When VF3·3H2O (space group R3m) is calculated with r²SCAN+U+rVV10, the magnetic moment is 0.0 μB/atom. We ran DFT-PBEsol on ZrTiO4 (zirconium titanium oxide) (space group C2) and found that its lowest optical-branch frequency at the BZ center (negative for an imaginary mode) is 112.9 1/cm, its average lattice thermal conductivity at 300 K is 4.942 W/(m K) and its isotropic average of the lattice thermal conductivity tensor at 300 K in the absence of isotopic disorder is 4.957 W/(m K). When La2Pt4Ga3As (space group P-4m2) is calculated with DFT (r2SCAN), the density of states at the Fermi level is 0.52 per eV per atom. We ran r²SCAN+U on Co2Fe3Nb(PO4)6 (space group R3) and found that its convex hull distance ΔE_hull is 27 meV per atom and its mass per unit volume is 3.57 g/cm3. When ScTi5Ga6 (space group C2/m) is calculated with DFT (r2SCAN), the heat of formation is -0.5 eV per atom. We ran r²SCAN+rVV10 on Ni5SiTe2 (space group I4/mmm) and found that its width of the energy range where the principal components of Re ε differ in sign is 0.00 eV and its interband ε2 averaged over 800–2500 nm is 32. We ran r²SCAN with HSE06 band edges on the point defect Nb(W) in YCuW2O8 (yttrium copper tungsten oxide) (space group P-1) (remark: further charges may be stable) and found that its ZPL (e⁻ capture at q = 0) is 1.67 eV, its reorganisation energy λ for electron capture by a centre of charge 0 is 0.39 eV, its average vibrational quantum for electron capture by a centre of charge 0 is 65 meV, its Huang–Rhys factor (lower bound) for electron capture in the 0 charge state is 6.0, its classical energy barrier to non-radiative electron capture by the defect in charge state 0 is 1.04 eV and its photoluminescence peak energy for radiative recombination of a conduction-band electron with the defect in charge state 0 is 1.28 eV. We ran DFT-PBEsol on Si3Ge2Sn (space group I-4m2) (-3.6% uniaxial strain along [001], other dimensions held) and found that its lowest optical-branch frequency at the BZ center (negative for an imaginary mode) is 50.88 1/cm. We ran DFT-PBEsol on intermetallic Sc3Cd2In (space group P4/mmm) and found that its electronic density of states near the Fermi level (within about 0.2 eV) is 1.004 states/eV per atom, its Voigt–Reuss–Hill shear modulus is 31.58 GPa, its isotropic Young's modulus in the Voigt–Reuss–Hill (VRH) scheme is 83.26 GPa, its C11 is 91.48 GPa, its C12 is 67.18 GPa and its C13 is 70.67 GPa. When I-42d CuGaSe2(101) covered by Ia-3d Y3Al5O12(110) is calculated with r²SCAN+rVV10, the shortest interatomic distance across the interface is 1.81 Å. We ran DFT (r2SCAN) on intermetallic NiPd2Pt (space group C2/m) and found that its abs(m_spin) on Ni (SOC) is 1.13 μB, its abs(m_spin) on Pd (SOC) is 0.31 μB, its abs(m_spin) on Pt (SOC) is 0.31 μB and its net spin moment μS from a spin-orbit calculation is 1.93 μB per formula unit. When LaMoO5 (space group P21/c) is calculated with DFT (r2SCAN), the zz component of the La electric-field-gradient tensor in its principal axis system is -14.1 ×10²¹ V/m², the La-site field-gradient asymmetry parameter is 0.82, the absolute value of the nuclear quadrupole coupling constant of lanthanum is 70.3 MHz, the highest La NQR frequency is 14.0 MHz, the zz component of the Mo electric-field-gradient tensor in its principal axis system is -6.44 ×10²¹ V/m² and the Mo-site field-gradient asymmetry parameter is 0.71. We ran hybrid DFT (HSE06) on Rb3Au3Sb2 (rubidium gold antimonide) (space group R-3m) and found that its calculated Eg^dir is 1.69 eV. We ran DFT (r2SCAN) on CaSiB (space group P-6m2) and found that its imaginary dielectric function ε2 (interband only) at 3 eV is 6.8 and its imaginary dielectric function ε2 (interband only) at 5 eV is 13. We ran r²SCAN+rVV10 with HSE06 band edges on a vertical WSeS/ZrSSe heterostructure of monolayers (remark: this method failed a lab check: barrier for holes) and found that its ΔEv (ZrSSe relative to WSeS) is -0.397 eV. When intermetallic ScZrZn2 (space group P4/mmm) is calculated with DFT (r2SCAN), the shear modulus G is 48.9 GPa, the modulus of elasticity is 125 GPa, the lateral contraction ratio ν is 0.28, the mass per unit volume is 6.03 g/cm3, the hydrostatic bulk modulus is 96.0 GPa and the universal elastic anisotropy (AU) is 1.8. We ran DFT (r2SCAN) on Ba5Fe4S11 (barium iron sulfide) (space group Pmn21) and found that its Curie–Weiss temperature is -1020 K. When UMo5O16 (space group P2) is calculated with r²SCAN+U and HSE06, the frequency of the strongest IR mode is 610 1/cm, the integrated intensity of the strongest infrared absorption band is 4174 km/mol, the ΣI_IR is 32147 km/mol and the highest LO frequency of the IR-active modes is 1023 1/cm. When LaOS (space group I4/mmm) is calculated with DFT (r2SCAN), the convex hull distance ΔE_hull is 38 meV per atom, the cohesive energy Ec is 6.10 eV per atom and the mass per unit volume is 5.02 g/cm3. When TiMoSi4 (titanium molybdenum silicide) (space group C2/m) is calculated with DFT (r2SCAN), the imaginary dielectric function ε2 (interband only) at 0.5 eV is 23, the imaginary dielectric function ε2 (interband only) at 0.75 eV is 19, the imaginary dielectric function ε2 (interband only) at 1 eV is 22, the imaginary dielectric function ε2 (interband only) at 1.25 eV is 20, the imaginary dielectric function ε2 (interband only) at 1.5 eV is 19 and the imaginary dielectric function ε2 (interband only) at 2 eV is 19. When CuCd2GaSe4 (copper cadmium gallium selenide) (space group I-4) (-1.2% biaxial strain in the (110) plane) is calculated with hybrid DFT (HSE06), the V/N is 25 A^3/atom. We ran DFT (r2SCAN) on intermetallic Mn13Fe2 (space group P-1) and found that its slope of ln(magnetic moment) vs. ln(volume) is 0.65 and its hydrostatic bulk modulus is 84.1 GPa. We ran SevenNet-0 (machine-learned potential) on Mg6ZnO7 (space group I4/mmm) and found that its lowest optical-branch frequency at the BZ center (negative for an imaginary mode) is 97.29 1/cm. When a sheet of WMoO6 (+0.8% biaxial strain in its plane) is calculated with HSE12s, the calculated smallest valence-to-conduction band gap at the same k-point is 4.199 eV, the harmonic mean of the directional hole effective masses is 1.084 m₀, the ΔE vs. the undeformed cell is 1.206 meV per atom and the average in-plane stress (tensile positive) is 1.681 N/m. When CrAs2 (chromium arsenide) (space group C2/m) (+1.5% uniaxial strain along [001]) is calculated with HSEsol, the calculated bandgap energy is 0.0 eV. We ran rev-vdW-DF2 on HfZrSe3Te (space group P3m1) (-2.25% uniaxial strain along [1-100]) and found that its lowest optical-branch frequency at the BZ center (negative for an imaginary mode) is 25.03 1/cm. We ran SevenNet-l3i5 (machine-learned potential) on intermetallic LaPtAuIn (space group R3m) and found that its heat of formation is -0.8 eV per atom. We ran r²SCAN with spin–orbit coupling on electrons in the conduction band of LiNbO3-type ZnSnO3 (space group R3c) and found that its maximum power factor divided by relaxation time at 300 K is 1.9 ×10¹⁰ W/(m K² s), its maximum power factor divided by relaxation time at 600 K is 5.4 ×10¹⁰ W/(m K² s) and its maximum power factor divided by relaxation time at 900 K is 9.7 ×10¹⁰ W/(m K² s). We ran DFT (r2SCAN) on intermetallic Ba3CaAl8 (space group R3m) and found that its width of the energy range where the principal components of Re ε differ in sign is 0.00 eV and its interband ε2 averaged over 800–2500 nm is 40. We ran TM on Hf3RhCu2 (space group P4/mmm) and found that its electronic density of states near the Fermi level (within about 0.2 eV) is 1.079 states/eV per atom. We ran DFT (r2SCAN) on CuAu-type CuInS2 (at 300 K) and found that its percentage ratio of third-order to harmonic forces under classical thermal sampling is 22, its four-phonon share of heat-carrying phonon scattering in per cent is 23 and its wave-like tunneling share of κL in percent is 1. We ran WC on intermetallic RuCoAl (space group Cmcm) and found that its magnetic moment is 0.6 μB/atom.